Computed values

When monoclinic CsIn5S8 (No. 12) is calculated with r2SCAN meta-GGA, the total (electronic + ionic) dielectric constant is 23.